First-principles data

Task: estimate the HSEsol result for orthorhombic SnAu2Cs2 [Fdd2].
Answer: cell volume per atom 36.2 Å³/atom

Task: estimate the r2SCAN result for hexagonal Zn6AuAg [P-6m2].
Answer: cell volume per atom 14.8 Å³/atom

Task: estimate the r2SCANh result for orthorhombic Ti16CdCa7O40 [Fmm2].
Answer: cell volume per atom 12.7 Å³/atom

Q: What does r2SCAN give for tetragonal Al5Pd2Hf [I4/mmm]?
A: The cell volume per atom is 15.6 Å³/atom.

Q: What does PBEsol give for monoclinic Nb3InO9 [P2_1]?
A: The cell volume per atom is 12.0 Å³/atom.

Q: What does PET-MAD-S 1.6 (machine-learned potential) give for monoclinic Cd2BeTe2Se [Cm]?
A: The cell volume per atom is 28.8 Å³/atom.

Task: estimate the r2SCAN-L result for tetragonal InAuPd [I4mm] (-1.5% axial strain in the [001] direction).
Answer: cell volume per atom 18.1 Å³/atom

Q: What does r2SCAN give for orthorhombic Pd4Sc2GeSi [Amm2]?
A: The cell volume per atom is 16.2 Å³/atom.